Zn7BeTeSe7 (space group P3m1, No. 156) | DFT-HSE06 | calculated band-gap energy 1.53 eV
chalcopyrite InGaP2 (space group I-42d) | DFT-r2SCAN | maximum phonon frequency 385 cm⁻¹ | highest long-wavelength LO phonon frequency ωLO 385 cm⁻¹ | phonon band centre 227 cm⁻¹ | Debye temperature from the mean phonon frequency 436 K | widest phononic band gap 84 cm⁻¹ | zero-point vibrational energy (ZPVE) 42.3 meV atom⁻¹ [experiment: Ga0.5In0.5P (R3m): zone-centre LO phonon = 380 cm⁻¹ (film, GaP-like LO mode, spontaneously ordered alloy, approximate, Raman scattering)]
amorphous La2Hf2O7, In on Hf's site, mean over sites | DFT-HSE06 (remark: this method failed its lab check; a learned potential made the glass) | (3-/-) charge transition level above the VBM 4.28 eV | (3-/-) charge transition level below the CBM 1.06 eV
BaPdAg (space group P-6m2, No. 187) | DFT-r2SCAN | barium 5d density of states at the Fermi energy per eV per barium atom 0.38 | palladium 4d density of states at the Fermi energy per eV per palladium atom 0.16 | silver 4d density of states at the Fermi energy per eV per silver atom 0.045
LaRuIn (space group C2/m, No. 12) | DFT-r2SCAN | optical dielectric constant (real part, 633 nm) -1.9 | ε″(633 nm) 23
Sr6N2OF3 (space group C2/m, No. 12) | DFT (LDA) | density of states within about 0.4 eV of the Fermi energy 0.252 states/eV per atom
diiridium trisulfide (space group Pbcn, No. 60) | r2SCAN + SOC | valence-band spin splitting 0.00 meV | coefficient α of the SOC-induced valence-band spin splitting 0.00 eV Å | conduction-band spin splitting Δc 0.00 meV | linear spin-splitting coefficient of the conduction band 0.00 eV Å
ordered AlSb0.5As0.5 (space group I-42d, No. 122), electron self-trapping | r2SCAN+rVV10 (remark: no self-trapped carrier was found) | E_trap 0.00 eV
(C8H14N2)Cl2 (space group P-1) | r2SCAN+rVV10 | ratio of bulk to shear moduli (K/G) 2.28 | longitudinal elastic wave velocity (vl) 4.17 km/s | shear wave velocity 2.19 km/s | mean sound velocity vm 2.45 km/s | Debye characteristic temperature 350 K | amorphous limit of the lattice thermal conductivity 1.1 W/m·K
LaGaN (space group Cmcm, No. 63) | DFT-r2SCAN | G-modulus 53.2 GPa | Young's modulus 136 GPa | Poisson's ratio 0.28 | crystallographic density Dx 6.75 g/cc | bulk modulus B 94.1 GPa
SrCo(AsO4)(OH) (space group P2_12_12_1, No. 19) | r2SCAN+U and HSE06 | ωLO,max 3537 cm⁻¹
La2Zn4Al3Si (space group P-4m2, No. 115) | DFT-r2SCAN | CIELAB lightness L* 82 | CIE 1976 a* coordinate 0.00 | CIELAB yellow-blue coordinate b* 1 | C*ab 1